First-principles data

ZrCoGe3 in Pbcm, no. 57 by r²SCAN => shear modulus G 80 GPa, Young's modulus of elasticity 200 GPa
CsB6 in Pm-3m, no. 221 by r²SCAN => shear modulus G 110 GPa, Young's modulus of elasticity 259 GPa